compound & symmetry & system & theory & theoretical energy gap [eV] \\
\hline
In3ZrCl7 & No. 8 & - & HSE06 & 2.53 \\
CsPbInCl6 & No. 149 & +1.5% biaxial strain in the (0001) plane, other dimensions held & DSH & 6.47 \\